With RPBE, we obtain for a (010)-oriented surface of scandium cobalt ruthenium boride ScCo2RuB2 in Cmmm a RPBE E_ads(N2, molecular) of -1.18 eV.